* orthorhombic La₂Mg₃Ag₄ (space group #64): r²SCAN density of states at the Fermi level 0.71 per eV per atom
* layered perovskite LiLaTiO₄, temperature: 300, mass of: Li, mass: 107.9: Boltzmann equation in the hybrid HSE06, with Li's mass set to 107.9 orientationally averaged κph at T = 300 K from the BTE with HSE06 force constants and an artificial mass for one element 3.97 W/m-K, largest principal value of the HSE06 BTE lattice thermal conductivity tensor at 300 K after mass substitution on one element 4.65 W/m-K, smallest principal value of the HSE06 BTE lattice thermal conductivity tensor at 300 K with the mass of one element artificially altered 2.60 W/m-K, phonon thermal conductivity anisotropy (highest/lowest direction) at 300 K from the Boltzmann equation in HSE06, with mass substitution on one element 1.79, HSE06-BTE mean phonon thermal conductivity κph at 300 K with no isotope disorder and the mass of one element substituted 4.03 W/m-K, average fractional linewidth Γ/ω at T = 300 K from the HSE06 phonon BTE with a fictitious mass for one atomic species 3.77 %
* Ba3P3I2 (space group Pnma): r2SCAN+rVV10 interband part of Im ε(ω) at a photon energy of 3 eV 1.7, interband part of Im ε(ω) at a photon energy of 5 eV 5.2
* tetragonal La₄CeP₅ (space group #87): r2SCAN+rVV10 volume per atom 27.2 Å³ per atom
* SrCrReO6 (space group P312): r2SCAN+U shifted to the HSE06 gap refractive index n (λ → ∞) 2.23, ε_inf 4.95, optical constant n at 589 nm 2.39, zero-frequency electronic birefringence Δn(0) 0.203, birefringence value (Δn) at λ = 589 nm 0.295, lowest photon energy with direct absorption coefficient α_dir ≥ 1 μm⁻¹ 2.72 eV
* orthorhombic Co₃Si(100) slab (space group #59), t_film = 7.9 Å: HSEsol density of states N(E) averaged over approximately EF ± 0.2 eV 0.189 states/eV per atom, electron spin polarization in an energy window around EF 38.21 %, largest atomic spin magnetic moment 1.917 μB
* hexagonal CaVB₄ (space group #191), constrained to the CaNbB₄ lattice: r²SCAN electron-phonon resistivity at 300 K 30.5 μΩ·cm
* ErBi2O4Cl (space group P4/mmm), Cl vacancy: r2SCAN with HSE06 band edges (remark: 4f levels left out) (+/0) charge transition level above the VBM 2.44 eV, donor ionization energy (+/0) 0.01 eV
* Sr2Cu3O4Cl2 (space group I4/mmm): r²SCAN Pugh's ratio B/G 1.98, longitudinal elastic wave velocity (vl) 4.94 km s⁻¹, shear-wave speed cs 2.72 km s⁻¹, average elastic wave velocity vm 3.03 km s⁻¹, Debye temp. 349 K, minimum lattice contribution to the thermal conductivity 0.87 W/m-K
* wurtzite-stannite Cu₂CdGeSe₄, cobalt at the copper position: r2SCAN with HSE06 band edges no-phonon line energy for hole trapping by the defect in charge state 0 0.75 eV, relaxation energy for hole capture in charge state 0 0.14 eV, average vibrational quantum for hole capture by a center of charge 0 17 meV, lower limit on the Huang–Rhys factor for hole capture by a center of charge 0 8.1, classical hole capture barrier (q = 0) 0.69 eV, peak photon energy emitted if hole capture by the 0 charge state is radiative 0.61 eV
* MoB on 3C-SiC(110): r2SCAN with HSE06 band edges (remark: this method failed its lab check) Schottky barrier height for electrons 0.67 eV, Schottky barrier height for holes 1.56 eV
* amorphous As₃₈Se₆₂: r²SCAN (remark: a learned potential made the glass) εs 11.340
* LaCuSiTe4 (space group P4/nbm): r2SCAN+rVV10 density 6.10 g/cc, energy above the convex hull of competing phases 79 meV atom⁻¹, cohesive energy of the solid 4.00 eV per atom, total density of states (TDOS) at EF 0.09 per eV per atom
* monoclinic Ba₃Eu₂Si₂N₆ (space group #15): r²SCAN Si 3p orbital occupancy per atom 1.1, DOS-weighted average of E − E_VBM over occupied Si 3p states -5.21 eV, N 2p orbital occupancy per atom 4.4, DOS-weighted average of E − E_VBM over occupied N 2p states -3.60 eV
* tetragonal Ag₂MgGeO₄ (space group #82): r²SCAN compression modulus 103 GPa
* tetragonal RhPd₂Pt (space group #123): r²SCAN interband part of Im ε(ω) at a photon energy of 0.5 eV 105, interband part of Im ε(ω) at a photon energy of 0.75 eV 65, interband part of Im ε(ω) at a photon energy of 1 eV 49, interband part of Im ε(ω) at a photon energy of 1.25 eV 41, interband part of Im ε(ω) at a photon energy of 1.5 eV 34, interband part of Im ε(ω) at a photon energy of 2 eV 24
* La2Ru2Ge (space group C2/c): r²SCAN Vzz(La) -13.7 ×10²¹ V/m², asymmetry parameter of the electric field gradient at La 0.80, La quadrupolar coupling magnitude 68.4 MHz, maximum lanthanum nuclear quadrupole resonance (NQR) frequency 13.7 MHz, Vzz(Ru) -8.80 ×10²¹ V/m², asymmetry parameter of the electric field gradient at Ru 0.91
* AgNbO3 (space group R3c): r2SCAN+rVV10 compression modulus 157 GPa
* rhombohedral NaLaSSe (space group #160): GGA-PBEsol hole eff. mass (directional harmonic avg.) 1.288 m0, isotropic shear modulus μ (Hill approximation) 22.59 GPa, aggregate Young's modulus Y (VRH) 56.70 GPa, C11 86.20 GPa, C12 27.68 GPa
* monoclinic Li₂SnPbSe₃ (space group #8): optB88-vdW me* 0.22 m0
* orthorhombic perovskite CaHfO₃: HSE ε_inf 3.86, min. optical phonon freq. (Γ point) 86 cm⁻¹, max. Gamma-point phonon frequency (incl. LO/TO splitting) 798 cm⁻¹
* orthorhombic RbAc₂I₇ (space group #65): r2SCAN+rVV10 ΔEf -1.70 eV per atom
* rhombohedral Mg₃V₂O₈ (space group #166): strained cells' stresses (r2SCAN) longitudinal modulus M passed to AMSET 220 GPa
* tetragonal Hf₂ZrPt (space group #123): r²SCAN elastic modulus c11 226 GPa, elastic modulus c12 97.2 GPa, elastic modulus c13 103 GPa, elastic modulus c33 152 GPa, elastic modulus c44 77.4 GPa, elastic modulus c66 55.1 GPa